Measurements on TiAl (γ, P4/mmm) find a shear modulus of 75.7 GPa (298 K) and a Young's modulus of 185 GPa (298 K). At the r²SCAN level, γ-titanium monoaluminide in P4/mmm, No. 123 shows a shear modulus G of 76 GPa and a Young's modulus E of 187 GPa. At the r²SCAN+rVV10 level, TlLa4Cl5 in C2/m, No. 12 shows a DOS at the Fermi level (SOC included) of 0.09 per eV per atom.